With DFT-r2SCAN, we obtain for ScNiRhPt (Pmmm, No. 47) a net magnetic moment of 1.06 μB per formula unit.
With DFT-PBEsol, we obtain for Re7CN2 (P-6m2, No. 187) a magnetic moment per formula unit of 0.00 μB.
Calculations on KPb2F5 (I4/mcm) with DFT-PBE yield a total magnetic moment of 0.00 μB/formula unit.
With r²SCAN+rVV10, we obtain for alpha-Y2TiO5 a total magnetic moment of 0.00 μB/formula unit.
With BEEF-vdW, we obtain for YAgZnP2 (P3m1, No. 156) a magnetic moment per formula unit of 0.00 μB.
Calculations on LiAl3Si6 (Pmma) with DFT-r2SCAN yield a net magnetic moment of 0.00 μB/formula unit.
Calculations on B2 VRu (Pm-3m) with DFT-r2SCAN yield a magnetic moment per formula unit of 0.8 μB.
Calculations on Ti2NiSb6 (I4/m, No. 87) with DFT-r2SCAN yield a net magnetic moment of 0.66 μB per formula unit.
Calculations on CuFeSc2O6 (Ibca) with r²SCAN+U yield a magnetic moment per formula unit of 0.00 μB.
With DFT-r2SCAN, we obtain for 1T-palladium diselenide a magnetic moment of 0.00 μB/formula unit.
With DFT-r2SCAN, we obtain for YNi2Al3 (P6/mmm, No. 191) a total spin moment per formula unit of 0.00 μB.
Calculations on TaWTe4 (Pmn21) with rev-vdW-DF2 yield a total spin moment per formula unit of 0.00 μB.